When B11 TiAu (P4/nmm) is calculated with r2SCAN meta-GGA, the unit cell volume is 67.31 Å³ and the number of atoms in the cell is 4.

We ran r2SCAN meta-GGA on Heusler TiCo2Al (Fm-3m) and found that its unit cell volume is 195.0 Å³ and its number of formula units Z is 4.

When Co4AgAl5 (P4/mmm) is calculated with r2SCAN+rVV10, the cell volume is 121.5 Å³ and the number of formula units Z is 1.

When AuAl (R-3m) is calculated with SevenNet-0 (machine-learned potential), the unit cell volume (hexagonal axes) is 105.0 Å³, the number of formula units Z is 3 and the volume per atom is 17.50 Å³.

We ran r2SCAN+rVV10 on Cd3ZnSe4 (P-43m) and found that its unit cell volume is 214.2 Å³, its number of formula units Z is 1 and its volume per atom is 26.78 Å³.

When Rb4Pt3S5 (P6_3/mcm) is calculated with r2SCAN meta-GGA, the unit cell volume (48 atoms) is 1300 Å³.

We ran r2SCAN meta-GGA on BaCuGa6 (P4/mmm) and found that its unit cell volume (8 atoms) is 157.8 Å³ and its volume per atom is 19.73 Å³.

We ran r2SCAN meta-GGA on Ta3O4N (C2/m) and found that its unit cell volume is 389.1 Å³ and its number of formula units Z is 4.

When nickel disulfide (R-3m) is calculated with rVV10, the volume of the conventional unit cell (hexagonal axes, 9 atoms) is 162.5 Å³ and the volume per atom is 18.06 Å³.

We ran DFT (PBEsol) on CoCuSn8 (C222) and found that its cell volume (Z = 2) is 449.0 Å³.

When Li2VO2Cl (C2/m) is calculated with r2SCAN+U, the volume of the conventional unit cell (12 atoms) is 130.1 Å³ and the volume per atom is 10.84 Å³.

When LaThNi4 (P4/nmm) is calculated with r2SCAN meta-GGA, the cell volume is 216.0 Å³ and the number of atoms in the cell is 12.

We ran SevenNet-0 (machine-learned potential) on Al3AuO6 (P-1) and found that its volume of the unit cell (Z = 1) is 104.5 Å³.

When YScCl6 (R3) is calculated with PET-OMAD-S+D3(BJ) (machine-learned potential), the unit cell volume (hexagonal axes) is 624.2 Å³ and the number of formula units Z is 3.

When ZnPbO3 (R32) is calculated with DFT (PBEsol), the conventional cell volume (hexagonal axes, 30 atoms) is 370.0 Å³ and the volume per atom is 12.33 Å³.

When Rb2LiScF6 (Fm-3m) is calculated with r2SCAN meta-GGA, the unit cell volume is 574.8 Å³ and the number of formula units Z is 4.